DFT results

Q: What does UppASD on a fit to orders in HSE06 give for FeO in I4/mmm (remark: near the ordering temperature)?
A: The frequency of the highest magnons at 300 K is 5.4 THz.